{"compound": "DyPS4", "space_group": "I41/acd", "system": "S vacancy, site 32g at 0.09 0.11 0.0, in the growth that favours it most", "method": "r2SCAN with HSE06 band edges", "remark": "further charges may be stable", "defect formation energy at mid-gap [eV]": 0.90}
{"compound": "alpha-Sm2S3", "system": "temperature: 300 K", "method": "r2SCAN", "lattice contribution to the thermal conductivity [W/m·K]": 2.7, "monoisotopic lattice thermal conductivity [W/m·K]": 2.7, "lattice thermal conductivity at a grain size of 100 nm [W/m·K]": 2.0, "lattice thermal diffusivity α_L [mm²/s]": 1.6, "constant-volume volumetric heat capacity ρc_v [MJ/(m³ K)]": 1.68, "heat-capacity-weighted mean anharmonic linewidth relative to frequency (%)": 2.1}